{"compound": "Ag₃SbSe₂S₂", "space_group": "C2, no. 5", "system": "Se vacancy, at the allowed chemical potentials that minimize its formation energy", "method": "r2SCAN+rVV10 with HSE06 band edges", "remark": "further charges may be stable", "formation energy with the Fermi level at midgap [eV]": 0.82}
{"compound": "AgCuHgSiSe4", "space_group": "I-4", "system": "Hg vacancy, in the growth that favours it most", "method": "r2SCAN with HSE06 band edges", "remark": "further charges may be stable", "formation energy with the Fermi level at midgap [eV]": 1.23}
{"compound": "alpha-Bi₂Mg₃", "space_group": "P3̄m1, no. 164", "system": "Tb-for-Mg substitution, Wyckoff position 1a at (0, 0, 0), chemical potentials most favourable to the defect", "method": "r2SCAN+rVV10 with HSE06 band edges", "remark": "further charges may be stable", "formation energy with the Fermi level at midgap [eV]": 0.05}
{"compound": "ZrIn₃Sc₃Se₈", "space_group": "R3̄m, no. 166", "system": "In vacancy, at the allowed chemical potentials that minimize its formation energy", "method": "r2SCAN+rVV10 with HSE06 band edges", "remark": "Its formation energy is below zero at every Fermi level, so either the crystal takes up this defect in bulk, or a competing phase that would limit it isn't listed", "formation energy with the Fermi level at midgap [eV]": -0.27}
{"compound": "SmSeO₃Cl", "space_group": "Pnma, no. 62", "system": "Zr-for-Sm substitution, Δμ from equilibrium with the host's decomposition products", "method": "r2SCAN with HSE06 band edges", "remark": "further charges may be stable", "formation energy with the Fermi level at midgap [eV]": 1.84}
{"compound": "LaSrAsSe", "space_group": "R3m, no. 160", "system": "N-for-Se substitution, at the allowed chemical potentials that minimize its formation energy", "method": "r2SCAN+rVV10 with HSE06 band edges", "formation energy with the Fermi level at midgap [eV]": 1.07}
{"compound": "Zn2Sn2As3P", "space_group": "C2", "system": "Fe on Sn's site, in the growth that favours it most", "method": "r2SCAN+rVV10 with HSE06 band edges", "formation energy with the Fermi level at midgap [eV]": 1.60}
{"compound": "In₂MgS₄", "space_group": "Fd3̄m, no. 227", "system": "Mg vacancy, at the allowed chemical potentials that minimize its formation energy", "method": "r2SCAN with HSE06 band edges", "remark": "further charges may be stable", "formation energy with the Fermi level at midgap [eV]": 1.12}
{"compound": "Ge3TeSe2", "space_group": "P3m1", "system": "Co on Ge's site, site 1b at 1/3 2/3 0.32, in the growth that favours it most", "method": "r2SCAN+rVV10 with HSE06 band edges", "formation energy with the Fermi level at midgap [eV]": 0.91}
{"compound": "BeZn₃S₄", "space_group": "I4̄2m, no. 121", "system": "Be vacancy, at the allowed chemical potentials that minimize its formation energy", "method": "r2SCAN with HSE06 band edges", "remark": "further charges may be stable", "formation energy with the Fermi level at midgap [eV]": 0.75}
{"compound": "BeZnGe2As4", "space_group": "I-42m", "system": "Ge vacancy, in the growth that favours it most", "method": "r2SCAN with HSE06 band edges", "formation energy with the Fermi level at midgap [eV]": 1.65}
{"compound": "Cd₄SeS₃", "space_group": "Pmn2₁, no. 31", "system": "N-for-Se substitution, at the allowed chemical potentials that minimize its formation energy", "method": "r2SCAN+rVV10 with HSE06 band edges", "remark": "further charges may be stable", "formation energy with the Fermi level at midgap [eV]": 3.05}
{"compound": "GaBi₂₅O₃₉", "space_group": "P1, no. 1", "system": "Sn-for-Bi substitution, Wyckoff position 1a at (0.25, 0.07, 0.58), chemical potentials most favourable to the defect", "method": "r2SCAN with HSE06 band edges", "formation energy with the Fermi level at midgap [eV]": 1.06}